Q: What does SOGGA give for the (1 1 0) face of Nb2Ti2CN3 in P4/mmm, No. 123 (8.6 Å film)?
A: The work function is 3.1 eV.

Q: What does DFT-r2SCAN give for the (2 1 0) face of MnZrSi in Pnma, No. 62?
A: The work function is 4.3 eV.

Q: What does DFT-r2SCAN give for the (0 0 1) face of gudmundite (FeSbS) (Sb-terminated, with S beneath)?
A: The work function is 4.7 eV.

Q: What does DFT-r2SCAN give for the (110) surface of B19 WIr in Pmma (3.5 Å film)?
A: The work function is 4.6 eV.